Computed values

| Compound | Space group | Theory | Net magnetic moment [μB per formula unit] |
|---|---|---|---|
| monoclinic V16Cr4AsTe15 | Pm | r2SCAN | 0.69 |
| La2NiTiO6 | P21/c | r2SCAN+U | 0.00 |